When Ag$_{2}$RuMg$_{8}$ (C2/m) is calculated with DFT (r2SCAN), the energy width ΔE of the hyperbolic window is 0.00 eV and the avg. Im ε$_{inter}$ for λ from 800 to 2500 nm is 50.
We ran DFT (r2SCAN) on ZnAuNiNb (P4mm) and found that its energy width ΔE of the hyperbolic window is 0.00 eV and its avg. Im ε$_{inter}$ for λ from 800 to 2500 nm is 35.
We ran DFT (r2SCAN) on In$_{3}$AuMg$_{12}$ (P4/mmm) and found that its energy width ΔE of the hyperbolic window is 0.00 eV and its avg. Im ε$_{inter}$ for λ from 800 to 2500 nm is 60.
When Pd$_{3}$Y$_{4}$Ge (Pmm2) is calculated with DFT (r2SCAN), the energy width ΔE of the hyperbolic window is 0.00 eV and the avg. Im ε$_{inter}$ for λ from 800 to 2500 nm is 31.